DFT results

| Crystal | Symmetry | System | Theory | Remark | E_form (E_F at midgap) [eV] |
|---|---|---|---|---|---|
| brannerite-type ZnV₂O₆ | No. 12 | zinc interstitial, in the growth that favours it most | r2SCAN with HSE06 band edges | further charges may be stable | 0.69 |
| ZnBeGe2N4 | I-4 | Be on Zn's site, in equilibrium with the phases into which the crystal would decompose | r2SCAN with HSE06 band edges | Its formation energy is below zero at every Fermi level, so either the crystal takes up this defect in bulk, or a competing phase that would limit it isn't listed | -0.11 |
| BiScS₃ (bismuth scandium sulfide) | No. 11 | antisite sulfur on the bismuth sublattice, in the growth that favours it most | r2SCAN+rVV10 with HSE06 band edges | - | 0.86 |
| ordered BeSe₀.₅S₀.₅ | No. 122 | lithium substituting for beryllium, in the growth that favours it most | r2SCAN with HSE06 band edges | further charges may be stable | 0.34 |